Simulation summary

Formula	Symmetry	Theory	Result
ScRh2P2	I4/mmm	r²SCAN	field gradient Vzz (P) 2.14 ×10²¹ V/m²; field gradient's asymmetry (P) 0.00
ZrFe$_2$Zn$_{20}$	Fd$\bar{3}$m, no. 227	r²SCAN	field gradient Vzz (Zr) 0.00 ×10²¹ V/m²; field gradient Vzz (Fe) -6.66 ×10²¹ V/m²; field gradient's asymmetry (Fe) 0.00